Calculated properties

## FeRh18Zn10B8 in P4/mbm
r²SCAN results
energy above hull: 20 meV/atom
cohesive energy: 4.96 eV/atom
states at Fermi level: 0.25 per eV per atom
unenhanced Sommerfeld coefficient: 22.2 mJ/(mol K²)
density: 9.82 g/cm³

## Ti3MnRh4 in P4/mmm
r²SCAN results
energy above hull: 24 meV/atom
cohesive energy: 5.64 eV/atom
states at Fermi level: 0.71 per eV per atom
unenhanced Sommerfeld coefficient: 13.28 mJ/(mol K²)
density: 8.70 g/cm³

## IrZn15 in P-6m2
r²SCAN results
energy above hull: 28 meV/atom
cohesive energy: 1.90 eV/atom
states at Fermi level: 0.21 per eV per atom
unenhanced Sommerfeld coefficient: 7.7 mJ/(mol K²)
density: 8.75 g/cm³
formation energy with spin-orbit coupling: -0.076 eV/atom

## MgCo2Ge2 in I4/mmm
r²SCAN results
energy above hull: 84 meV/atom
cohesive energy: 3.87 eV/atom
states at Fermi level: 0.38 per eV per atom
unenhanced Sommerfeld coefficient: 4.50 mJ/(mol K²)
density: 6.49 g/cm³

## Ba8Au3N in C222
r²SCAN results
energy above hull: 40 meV/atom
cohesive energy: 3.14 eV/atom
states at Fermi level: 0.66 per eV per atom
unenhanced Sommerfeld coefficient: 18.6 mJ/(mol K²)
density: 5.14 g/cm³
formation energy with spin-orbit coupling: -0.528 eV/atom

## LaIrCd in Cmcm
r²SCAN results
energy above hull: 21 meV/atom
cohesive energy: 4.63 eV/atom
states at Fermi level: 0.48 per eV per atom
unenhanced Sommerfeld coefficient: 3.39 mJ/(mol K²)
density: 10.19 g/cm³
formation energy with spin-orbit coupling: -0.571 eV/atom

## AgOs2O2Br6 in Cm
r2SCAN+rVV10 results
energy above hull: 0.0 meV/atom
cohesive energy: 3.71 eV/atom
states at Fermi level: 0.49 per eV per atom
unenhanced Sommerfeld coefficient: 12.6 mJ/(mol K²)
density: 6.63 g/cm³
formation energy with spin-orbit coupling: -0.540 eV/atom

## La2Au7Al12 in P-3
r²SCAN results
energy above hull: 61 meV/atom
cohesive energy: 4.15 eV/atom
states at Fermi level: 0.33 per eV per atom
unenhanced Sommerfeld coefficient: 16.4 mJ/(mol K²)
density: 8.33 g/cm³
formation energy with spin-orbit coupling: -0.618 eV/atom